1. C8H3BrO4Zn (P21/c): r2SCAN+rVV10 shifted to the HSE06 gap direct absorption edge (α = 1 μm⁻¹) 4.26 eV, theoretical excess of the optical onset over the energy gap 0.06 eV, direct absorption edge (α = 10 μm⁻¹) 4.44 eV, linear absorption coefficient (direct transitions, 589 nm) 0.00 per μm, ideal solar cell efficiency for a 0.5 μm thick absorber with direct absorption only 0.0 %
2. wurtzite AlN (P63mc), Ga on Al's site next to Zn on Al's site: DFT-HSE06 (remark: shallow levels aren't counted) q_max (most positive stable charge) 1 e, lowest stable charge state -1 e
3. Y5IrZn4 (P4/mmm): DFT-r2SCAN formation energy from the elements -0.5 eV atom⁻¹
4. Sn4P7N (R3): SG4 (remark: doubtful: it includes the strain energy of another functional's geometry) excess enthalpy over a mechanical mixture of Pa-3 SnN2 and Pa-3 SnP2 49.28 meV/atom
5. ordered Zn0.5Cd0.25Hg0.25S (P-42m): PET-OMat-S (machine-learned potential) average volume per atom 23 Å³/atom
6. AgAlTeS (Cc), (11-1) surface, ending in S over Al and, on the other side, ending in Ag over S: r2SCAN+rVV10 avg. surface energy γ_s 0.56 J m⁻², mean tensile surface stress averaged over in-plane directions -0.5 N/m
7. Nb3Br7Cl (P3m1): DFT-HSE06 highest Nb on-site moment magnitude within atom-centered spheres 0.17 μB
8. K3CdPu2O9 (P-3m1): DFT-r2SCAN N_V (300 K) 2e+20 per cm³, VB1–VB2 splitting in the spin channel of the VBM 0.79 eV, magnitude of the VBM offset between spin channels 0.93 eV
9. SrFeTeO6 (P-31c): r2SCAN+U Sr-site V_zz -5.38 ×10²¹ V/m², electric field gradient asymmetry η at the strontium nucleus 0.28, magnitude of e²qQ/h at the Sr site 39.7 MHz, highest Sr NQR frequency 6.57 MHz, Fe-site V_zz -1.66 ×10²¹ V/m², electric field gradient asymmetry η at the iron nucleus 0.98
10. UCo6Ge6 (P6/mmm), uniaxially strained by +1.6% along [11-20]: DFT-PBEsol average lateral strain -0.362 %
11. SrV2O6 (Pnma): DFT-r2SCAN average linear thermal expansion coefficient at 300 K 11.2 ppm/K, average linear thermal expansion coefficient between 300 and 1000 K 12.4 ppm/K, mean linear CTE at 300 K (full QHA) 12.1 ppm/K, average Gruneisen parameter at 300 K 1.02, (∂P/∂T)_V at 300 K 2.5 MPa/K, zero-point volume expansion 0.69 % of volume
12. Au12Zn3Cu (Im-3m): DFT-r2SCAN electronic DOS in a window of about ±0.4 eV centered on the Fermi energy 0.312 states/eV per atom, excess enthalpy over a mechanical mixture of Pm-3m Au3Cu and Pm-3m Au3Zn -1.655 meV/atom
13. (100)-oriented Mg4MnSTe4 surface (I-4), 19.7 Å slab: PET-OMat-S+D3(BJ) (machine-learned potential) surface energy per unit area 0.7 J m⁻²
14. CeOsSi3 (I4mm): DFT-r2SCAN resistivity–mean free path product along the worst axis 33.6 ×10⁻¹⁶ Ω m²
15. SrCa2O3 (P-3m1), Sr vacancy: r2SCAN with HSE06 band edges zero-phonon energy for electron capture at a centre of charge -1 3.75 eV, relaxation energy for electron capture in charge state -1 0.93 eV, mean phonon energy ħω for electron capture at q = -1 45 meV, lower bound on the Huang–Rhys factor S for electron capture in charge state -1 20.5, classical electron capture barrier ΔE_b (initial charge -1) 2.14 eV, peak emission energy E_em for electron capture at charge -1 (if radiative) 2.82 eV
16. orthorhombic SrCO3 (101) grown on cubic C (100): r2SCAN+rVV10 interfacial work of separation 0.192 J m⁻², d_min (film–substrate) 1.49 Å, interfacial dipole -2.33 eV
17. Ho2O2(CN2) (P-3m1): the Bethe-Salpeter equation for an X-ray absorption spectrum (on r2SCAN's bands) BSE-calculated cross-section σ at the first peak of the carbon K-edge NEXAFS spectrum 14.3 Mb
18. ordered ZnSe0.25S0.75 (R3m), electron transport: HSE06 with spin–orbit coupling thermoelectric power at 600 K and a carrier density of 1e+18 cm⁻³ -370 μV K⁻¹, thermoelectric power at 600 K and a carrier density of 1e+19 cm⁻³ -184 μV K⁻¹, thermoelectric power at 600 K and a carrier density of 1e+20 cm⁻³ -56 μV K⁻¹
19. Ba2MgSnTe5 (Cmc2_1): r2SCAN+rVV10 n(Ba 5p) per atom summed over filled states 6.0, Ba 5p-band center vs. VBM (occupied states) -12.90 eV, n(Sn 5s) per atom summed over filled states 1.4, Sn 5s-band center vs. VBM (occupied states) -8.00 eV, n(Sn 5p) per atom summed over filled states 2.3, n(Te 5s) per atom summed over filled states 1.8
20. C27H18Br2 (C2): r2SCAN+rVV10 minimum carbon–hydrogen bond distance d_min 1.08 Å, distance between nearest carbon atoms 1.31 Å, minimum carbon–bromine bond distance d_min 1.90 Å
21. diamond cubic Si (Fd-3m), Cr–Ga defect pair (Cr_i–Ga_Si): DFT-HSE06 (+1/0) CTL above the VBM 0.26 eV, (+1/0) CTL below the CBM 0.88 eV
22. CaGa2S4 (Fddd): DFT-r2SCAN mean Ca on-site force constant 50 N/m, mean Ga on-site force constant 192 N/m, mean S on-site force constant 140 N/m
23. Ba8Au2S (C2/m): DFT-r2SCAN S-site V_zz -0.94 ×10²¹ V/m², magnitude of e²qQ/h at the S site 1.58 MHz, highest S NQR frequency 0.803 MHz
24. Ti2NiAl3 (R-3m), on the lattice of Ti2PdAl3: PET-OMat-S (machine-learned potential) lowest optical phonon frequency at Γ (imaginary shown as negative) 103.3 1/cm
25. Tl2PaI2Br4 (C2/m): r2SCAN+rVV10 minimum protactinium–bromine bond distance d_min 2.79 Å, minimum protactinium–iodine bond distance d_min 3.04 Å, minimum thallium–bromine bond distance d_min 3.39 Å
26. cubic Sc4C3 (100) grown on cubic MgS (100): r2SCAN+rVV10 interfacial work of separation 0.836 J m⁻², d_min (film–substrate) 2.52 Å, interfacial dipole -0.0498 eV
27. LaMnN3 (C2/m): DFT-r2SCAN La-site V_zz 13.7 ×10²¹ V/m², electric field gradient asymmetry η at the lanthanum nucleus 0.08, magnitude of e²qQ/h at the La site 68.2 MHz, highest La NQR frequency 14.6 MHz, Mn-site V_zz -1.24 ×10²¹ V/m², electric field gradient asymmetry η at the manganese nucleus 0.17
28. Zn2GeSe4 (I-42m): PBEsol, with the gap widened to HSE06's ε_∞ (scissor-corrected to the HSE06 gap) 6.4, static relative permittivity ε_r with the bandgap opened to match HSE06 9.4
29. Ti3NbCo (C2/m): DFT-r2SCAN theoretical E_gap 0.0 eV
30. KH2ICl8 (P-1): r2SCAN+rVV10 valence band DOS mass 3.0 mₑ, N_V (300 K) 1.3e+20 per cm³, energy separation ΔE to the next valence band 0.37 eV
31. CrCo3As4 (Pm): DFT-r2SCAN n(Cr 3d) per atom summed over filled states 5.1, mean energy of the filled chromium 3d states measured from the Fermi level -2.38 eV, n(Co 3d) per atom summed over filled states 7.9, mean energy of the filled cobalt 3d states measured from the Fermi level -2.05 eV, n(As 4s) per atom summed over filled states 1.7, mean energy of the filled arsenic 4s states measured from the Fermi level -11.84 eV
32. Mn2ZnGa (Fm-3m): DFT-PBEsol bulk modulus 154 GPa